{"formula": "rhombohedral BaGeNi2", "sg": "No. 166", "xc": "DFT (r2SCAN)", "Ba 5d partial density of states at the Fermi level per eV per Ba atom": 0.52, "Ni 3d partial density of states at the Fermi level per eV per Ni atom": 0.74, "Ge 4s partial density of states at the Fermi level per eV per Ge atom": 0.024, "Ge 4p partial density of states at the Fermi level per eV per Ge atom": 0.49}